First-principles data

## LiLuSn2Se4 (Cmmm)
r2SCAN+rVV10 results
formation enthalpy: -1.14 eV per atom